DFT results

r²SCAN+U run on ScMoF6 (Fm-3m) finished: unit cell volume (32 atoms) = 539.2 Å³
DFT-HSE06 run on ScPb (P21/m) finished: unit cell volume (4 atoms) = 100.3 Å³, volume per atom = 25.07 Å³
DFT-PBEsol run on ErCu2Si2 (I4/mmm) finished: unit cell volume = 151.7 Å³, number of atoms in the cell = 10
DFT-PBEsol run on BaGdO3 (R-3c) finished: unit cell volume (hexagonal axes, Z = 6) = 485.2 Å³